Computed values

Ta2C (Pbcn) by r²SCAN -> vibrational entropy S_vib at T = 50 K 5.1 J/(mol K), vibrational entropy S_vib at T = 100 K 22.2 J/(mol K), vibrational entropy S_vib at T = 200 K 51.6 J/(mol K), vibrational entropy S_vib at T = 298 K 73.5 J/(mol K), vibrational entropy S_vib at T = 600 K 119.1 J/(mol K), vibrational entropy S_vib at T = 1000 K 155.7 J/(mol K) [experiment: Ta2C (hexagonal, P-3m1): standard entropy = 83.7 J/(mol K) (298 K)]
NASICON-type magnesium titanium phosphate (MgTi4(PO4)6) by r²SCAN -> vibrational entropy S_vib at T = 50 K 28 J/(mol K), vibrational entropy S_vib at T = 100 K 116 J/(mol K), vibrational entropy S_vib at T = 200 K 329 J/(mol K), vibrational entropy S_vib at T = 298 K 525 J/(mol K), vibrational entropy S_vib at T = 600 K 987 J/(mol K), vibrational entropy S_vib at T = 1000 K 1393 J/(mol K)
Ca3BiAs (Pmmn) by r²SCAN+rVV10 -> vibrational entropy S_vib at T = 50 K 29.5 J/(mol K), vibrational entropy S_vib at T = 100 K 78.0 J/(mol K), vibrational entropy S_vib at T = 200 K 149.5 J/(mol K), vibrational entropy S_vib at T = 298 K 196.5 J/(mol K), vibrational entropy S_vib at T = 600 K 281.5 J/(mol K), vibrational entropy S_vib at T = 1000 K 345.0 J/(mol K)
post-perovskite calcium stannate (CaSnO3) by r²SCAN -> vibrational entropy S_vib at T = 50 K 4.0 J/(mol K), vibrational entropy S_vib at T = 100 K 18.5 J/(mol K), vibrational entropy S_vib at T = 200 K 57.5 J/(mol K), vibrational entropy S_vib at T = 298 K 92.5 J/(mol K), vibrational entropy S_vib at T = 600 K 168.5 J/(mol K), vibrational entropy S_vib at T = 1000 K 229.5 J/(mol K) [experiment: CaSnO3 (Pnma): standard entropy = 83.7 J/(mol K) (298 K)]